First-principles data

Within DFT (r2SCAN), GaIn3N2Sb2 (space group Pm, monoclinic) (uniaxial strain ε = +2.4% along [001]) is found to have a maximum first-shell Ga–neighbour separation r_max of 1.959 Å and a ⟨ε_⊥⟩ of -0.412 %.